TiGaLaO5 (C2/c); r²SCAN; density of states effective mass for electrons: 1.8 m₀; effective density of states for electrons at T = 300 K: 6.1e+19 per cm³; CB1–CB2 separation: 0.04 eV; effective hole mass: 2.4 m₀; hole density-of-states effective mass: 4.7 m₀; NV (300 K): 2.6e+20 per cm³
Cs2SrSnO4 (I-4); r²SCAN; density of states effective mass for electrons: 0.42 m₀; effective density of states for electrons at T = 300 K: 6.9e+18 per cm³; CB1–CB2 separation: 2.53 eV; effective hole mass: 5.1 m₀; hole density-of-states effective mass: 8.0 m₀; NV (300 K): 5.7e+20 per cm³
NaSO2 (P2/c); r²SCAN; density of states effective mass for electrons: 5.8 m₀; effective density of states for electrons at T = 300 K: 3.5e+20 per cm³; CB1–CB2 separation: 0.00 eV; effective hole mass: 3.3 m₀; hole density-of-states effective mass: 3.6 m₀; NV (300 K): 1.7e+20 per cm³
CrMn5O8 (C2/m); r2SCAN+U; density of states effective mass for electrons: 2.4 m₀; effective density of states for electrons at T = 300 K: 9.1e+19 per cm³; separation between the lowest conduction band and the next one of the same spin: 0.03 eV; effective hole mass: 5.9 m₀; hole density-of-states effective mass: 5.0 m₀; NV (300 K): 2.8e+20 per cm³